Simulation summary

(NH4)2MnCl6 in I4/m / r²SCAN+U+rVV10 / magnetic moment per formula unit 0.00 μB